Calculated properties

formula; space group; theory; real permittivity ε′ at 633 nm; absorptive part ε_2 of the complex permittivity for 633 nm light
Al5 La1 Ni1 Pd1; Imm2; r2SCAN; 3.9; 24
Sc2Pd6B; R-3m; r2SCAN; 14; 30
V3Cr; R-3m; r2SCAN; 4.9; 28
C1 Hf3 P2; P-3m1; r2SCAN; 1.3; 8.1
La2 Ni1 Si1; Amm2; r2SCAN; 0.79; 25
Ga3 Sr3 Zn8; C2/m; r2SCAN; -13; 26
Ir1 Nb1 Ru2; P4/mmm; r2SCAN; 6.7; 32
Ce1 Ga3 Pd2; P6/mmm; r2SCAN; -5.3; 14
W5Mo; Cmmm; r2SCAN; 5.4; 26
Au3 Mg2 Sn1 Sr3; Amm2; r2SCAN; -7.2; 15
Cu1 Ga1 Pd2; Fm-3m; r2SCAN; -6.8; 11
Cu4 Sn4 Tm3; Immm; r2SCAN; 5.3; 18
Ag1 Bi1; P6₃/mmc; r2SCAN+rVV10; -13; 9.7
Ir3 Mg2 P1; R-3m; r2SCAN; -3.3; 25
Fe6 Ge1 Ir1; P4/mmm; r2SCAN; -6.9; 23
Al1 Ba2 Ge1 Pt6; C2/m; r2SCAN; 4.5; 20
Ge1 Pt1 Si1 Sr1; Cmcm; r2SCAN; -1.2; 10
Ru3 Sc5; P6₃/mcm; r2SCAN; 4.0; 29
AgAu2Sn4; C2/m; r2SCAN; -20; 25
Ca3 In9 Pd2; Immm; r2SCAN; -6.4; 22
La1 Mg1 Rh2; P4/mmm; r2SCAN; 5.7; 27
Ir1 Mg1 Rh1 Zn1; F-43m; r2SCAN; -4.9; 8.9
Au6 Bi2 Ge1; P-3m1; r2SCAN; -9.1; 28
Au1 Ni6 Zn5; P2/m; r2SCAN; -7.4; 15
B2 Fe2 Ni1; P4/mbm; r2SCAN; 1.1; 20
Ag1 Ga1 Mg1; P-6m2; r2SCAN; -6.4; 34
As3 Ca2 P1 Pd4; P-4m2; r2SCAN; -8.7; 9.3
YPd3As2; P-3m1; r2SCAN; -0.83; 7.6
ZrNbFe2; Fm-3m; r2SCAN; 2.4; 29
Ge1 Pd1 Zr1; Pnma; r2SCAN; 4.1; 23
Al4 Hf3 Pt2; C2/m; r2SCAN; 3.3; 19
W3NiP4; Pm; r2SCAN; 8.9; 21